DFT results

Ga1 Li2 Mg1 [F4̄3m, cubic] by PBEsol -> phonon-limited electrical resistivity at 300 K in the lowest-resistivity direction 9.19 μΩ-cm, ratio of the resistivity along the least conductive direction to that along the most conductive 1.00, Ziman resistivity ρe-ph at T = 77 K 1.32 μΩ-cm, phonon-limited TCR at 300 K 0.38 % per K, Drude scattering time τ at 300 K 13.3 fs, PBEsol plasma energy 6.32 eV
H2 S1 Sc2 [P3̄m1, trigonal] by r²SCAN -> phonon-limited electrical resistivity at 300 K in the lowest-resistivity direction 10.96 μΩ-cm, ratio of the resistivity along the least conductive direction to that along the most conductive 1.61, r2SCAN electron-phonon resistivity at 77 K in the Ziman approximation 1.21 μΩ-cm, temperature coefficient of resistivity (TCR) due to electron-phonon scattering at 300 K, calculated with r2SCAN 0.421 % per K, τ_Drude (300 K, r2SCAN) 29.3 fs, ħω_p (r²SCAN) 3.37 eV
H1 Nb1 [Cccm, orthorhombic] by PBEsol -> phonon-limited electrical resistivity at 300 K in the lowest-resistivity direction 8.43 μΩ-cm, ratio of the resistivity along the least conductive direction to that along the most conductive 1.14, Ziman resistivity ρe-ph at T = 77 K 1.14 μΩ-cm, phonon-limited TCR at 300 K 0.38 % per K, Drude scattering time τ at 300 K 15.9 fs, PBEsol plasma energy 5.87 eV
Ac1 Al1 Si2 [P3̄m1, trigonal] by PBEsol -> phonon-limited electrical resistivity at 300 K in the lowest-resistivity direction 18.30 μΩ-cm, ratio of the resistivity along the least conductive direction to that along the most conductive 8.51, Ziman resistivity ρe-ph at T = 77 K 3.18 μΩ-cm, phonon-limited TCR at 300 K 0.39 % per K, Drude scattering time τ at 300 K 12.6 fs, PBEsol plasma energy 3.87 eV
Ca1 Zn1 [Pm3̄m, cubic] by PBEsol -> phonon-limited electrical resistivity at 300 K in the lowest-resistivity direction 14.85 μΩ-cm, ratio of the resistivity along the least conductive direction to that along the most conductive 1.00, ρ(300 K) for 8 nm × 8 nm wire 22.4 μΩ-cm
Cu2 Lu1 Si2 [I4/mmm, tetragonal] by PBEsol -> phonon-limited electrical resistivity at 300 K in the lowest-resistivity direction 9.22 μΩ-cm, ratio of the resistivity along the least conductive direction to that along the most conductive 1.09, ρ(300 K) for 8 nm × 8 nm wire 30.9 μΩ-cm
H2 Y2 Zn1 [I4/mmm, tetragonal] by PBEsol -> phonon-limited electrical resistivity at 300 K in the lowest-resistivity direction 19.68 μΩ-cm, ratio of the resistivity along the least conductive direction to that along the most conductive 4.13, Ziman resistivity ρe-ph at T = 77 K 4.52 μΩ-cm, phonon-limited TCR at 300 K 0.369 % per K, Drude scattering time τ at 300 K 12.3 fs, PBEsol plasma energy 3.89 eV
In2 Mg1 Na1 [P4/nmm, tetragonal] by PBEsol -> phonon-limited electrical resistivity at 300 K in the lowest-resistivity direction 8.45 μΩ-cm, ratio of the resistivity along the least conductive direction to that along the most conductive 4.56, Ziman resistivity ρe-ph at T = 77 K 2.42 μΩ-cm, phonon-limited TCR at 300 K 0.34 % per K, Drude scattering time τ at 300 K 10.4 fs, PBEsol plasma energy 6.42 eV
As1 S1 Th2 [P4/mmm, tetragonal] by r²SCAN -> phonon-limited electrical resistivity at 300 K in the lowest-resistivity direction 17.34 μΩ-cm, ratio of the resistivity along the least conductive direction to that along the most conductive 1.03, r2SCAN electron-phonon resistivity at 77 K in the Ziman approximation 3.53 μΩ-cm, temperature coefficient of resistivity (TCR) due to electron-phonon scattering at 300 K, calculated with r2SCAN 0.348 % per K, τ_Drude (300 K, r2SCAN) 9.9 fs, ħω_p (r²SCAN) 5.31 eV
RhCuBe2 [Fm-3m] by PBEsol -> phonon-limited electrical resistivity at 300 K in the lowest-resistivity direction 7.25 μΩ-cm, ratio of the resistivity along the least conductive direction to that along the most conductive 1.00, Ziman resistivity ρe-ph at T = 77 K 0.85 μΩ-cm, phonon-limited TCR at 300 K 0.413 % per K, Drude scattering time τ at 300 K 12.6 fs, PBEsol plasma energy 7.31 eV
Pt2 Ta1 [Immm, orthorhombic] by PBEsol -> phonon-limited electrical resistivity at 300 K in the lowest-resistivity direction 7.09 μΩ-cm, ratio of the resistivity along the least conductive direction to that along the most conductive 5.03, ρ(300 K) for 8 nm × 8 nm wire 11.8 μΩ-cm
rocksalt ThS by PBEsol -> phonon-limited electrical resistivity at 300 K in the lowest-resistivity direction 6.95 μΩ-cm, ratio of the resistivity along the least conductive direction to that along the most conductive 1.00, Ziman resistivity ρe-ph at T = 77 K 1.29 μΩ-cm, phonon-limited TCR at 300 K 0.36 % per K, Drude scattering time τ at 300 K 19.4 fs, PBEsol plasma energy 6.03 eV
Sr1 Zn2 [Imma, orthorhombic] by PBEsol -> phonon-limited electrical resistivity at 300 K in the lowest-resistivity direction 36.03 μΩ-cm, ratio of the resistivity along the least conductive direction to that along the most conductive 1.26, Ziman resistivity ρe-ph at T = 77 K 8.32 μΩ-cm, phonon-limited TCR at 300 K 0.34 % per K, Drude scattering time τ at 300 K 8.5 fs, PBEsol plasma energy 3.76 eV
As2 La1 Ru2 [I4/mmm, tetragonal] by PBEsol -> phonon-limited electrical resistivity at 300 K in the lowest-resistivity direction 26.71 μΩ-cm, ratio of the resistivity along the least conductive direction to that along the most conductive 5.08, Ziman resistivity ρe-ph at T = 77 K 12.32 μΩ-cm, phonon-limited TCR at 300 K 0.34 % per K, Drude scattering time τ at 300 K 5.6 fs, PBEsol plasma energy 3.91 eV
Ge1 Pa1 [Fm3̄m, cubic] by PBEsol -> phonon-limited electrical resistivity at 300 K in the lowest-resistivity direction 14.67 μΩ-cm, ratio of the resistivity along the least conductive direction to that along the most conductive 1.00, Ziman resistivity ρe-ph at T = 77 K 2.57 μΩ-cm, phonon-limited TCR at 300 K 0.35 % per K, Drude scattering time τ at 300 K 29.6 fs, PBEsol plasma energy 3.36 eV
Ir1 Li2 Pt1 [P6̄m2, hexagonal] by PBEsol -> phonon-limited electrical resistivity at 300 K in the lowest-resistivity direction 5.01 μΩ-cm, ratio of the resistivity along the least conductive direction to that along the most conductive 61.58, ρ(300 K) for 8 nm × 8 nm wire 9.1 μΩ-cm
fluorite-type PtSn₂ [Fm3̄m, cubic] by PBEsol -> phonon-limited electrical resistivity at 300 K in the lowest-resistivity direction 11.81 μΩ-cm, ratio of the resistivity along the least conductive direction to that along the most conductive 1.00, Ziman resistivity ρe-ph at T = 77 K 2.46 μΩ-cm, phonon-limited TCR at 300 K 0.34 % per K, Drude scattering time τ at 300 K 12.0 fs, PBEsol plasma energy 5.87 eV
Cu1 Sc1 Sn1 [P6₃mc, hexagonal] by PBEsol -> phonon-limited electrical resistivity at 300 K in the lowest-resistivity direction 14.98 μΩ-cm, ratio of the resistivity along the least conductive direction to that along the most conductive 2.77, Ziman resistivity ρe-ph at T = 77 K 2.76 μΩ-cm, phonon-limited TCR at 300 K 0.367 % per K, Drude scattering time τ at 300 K 54.2 fs, PBEsol plasma energy 2.18 eV
Cu4 Ni1 Y1 [P6̄m2, hexagonal] by PBEsol -> phonon-limited electrical resistivity at 300 K in the lowest-resistivity direction 8.43 μΩ-cm, ratio of the resistivity along the least conductive direction to that along the most conductive 1.92, Ziman resistivity ρe-ph at T = 77 K 1.99 μΩ-cm, phonon-limited TCR at 300 K 0.36 % per K, Drude scattering time τ at 300 K 18.6 fs, PBEsol plasma energy 4.61 eV
Cu2 Rb1 S2 [I4/mmm, tetragonal] by PBEsol -> phonon-limited electrical resistivity at 300 K in the lowest-resistivity direction 31.68 μΩ-cm, ratio of the resistivity along the least conductive direction to that along the most conductive 5.87, Ziman resistivity ρe-ph at T = 77 K 6.67 μΩ-cm, phonon-limited TCR at 300 K 0.37 % per K, Drude scattering time τ at 300 K 17.1 fs, PBEsol plasma energy 2.55 eV
Cu2 Ge1 Mg2 Si1 [P4/nmm, tetragonal] by r²SCAN -> phonon-limited electrical resistivity at 300 K in the lowest-resistivity direction 6.96 μΩ-cm, ratio of the resistivity along the least conductive direction to that along the most conductive 1.95, r2SCAN electron-phonon resistivity at 77 K in the Ziman approximation 1.12 μΩ-cm, temperature coefficient of resistivity (TCR) due to electron-phonon scattering at 300 K, calculated with r2SCAN 0.376 % per K, τ_Drude (300 K, r2SCAN) 16.2 fs, ħω_p (r²SCAN) 6.03 eV
As1 Ni1 Rh1 [P4/nmm, tetragonal] by r²SCAN -> phonon-limited electrical resistivity at 300 K in the lowest-resistivity direction 12.26 μΩ-cm
ZrZnGa [P4/nmm] by PBEsol -> phonon-limited electrical resistivity at 300 K in the lowest-resistivity direction 15.09 μΩ-cm, ratio of the resistivity along the least conductive direction to that along the most conductive 1.40, Ziman resistivity ρe-ph at T = 77 K 2.53 μΩ-cm, phonon-limited TCR at 300 K 0.36 % per K, Drude scattering time τ at 300 K 14.4 fs, PBEsol plasma energy 4.52 eV
Au1 Hf1 [P4/nmm, tetragonal] by r²SCAN -> phonon-limited electrical resistivity at 300 K in the lowest-resistivity direction 13.41 μΩ-cm, ratio of the resistivity along the least conductive direction to that along the most conductive 1.91, r2SCAN electron-phonon resistivity at 77 K in the Ziman approximation 3.09 μΩ-cm, temperature coefficient of resistivity (TCR) due to electron-phonon scattering at 300 K, calculated with r2SCAN 0.35 % per K, τ_Drude (300 K, r2SCAN) 15.2 fs, ħω_p (r²SCAN) 4.49 eV